Simulation summary

DFT-PBEsol gives K6BiSbO8 (P2) a unit cell volume (Z = 1) of 267.5 Å³ and a volume per atom of 16.72 Å³.